## ordered Zn0.75Cd0.25O in Pm-3m, No. 221
PET-OMAD-S (machine-learned potential) results
remark: doubtful: the cell and its end members may not have kept one structure
enthalpy of mixing ΔH_mix from the Fm-3m end members CdO and ZnO: 91.17 meV/atom